HfNiCuSi2 (I-4m2) | r2SCAN | plasma energy ħω_p along a: 4.4 eV | plasma frequency ω$_p$ along c: 4.3 eV
tetragonal MgAgAu$_2$ (I4/mmm) | PBEsol with spin–orbit coupling | ω$_p$: 8.1 eV | root-mean-square Fermi velocity: 1.20 ×10⁶ m/s | logarithmic moment ω$_{ln}$ of the Eliashberg function: 9.6 meV | coupling-weighted RMS phonon energy: 13 meV | λ⟨ω²⟩: 46 meV² | phonon energy at which the cumulative electron-phonon coupling λ(ω) reaches half its total: 9.0 meV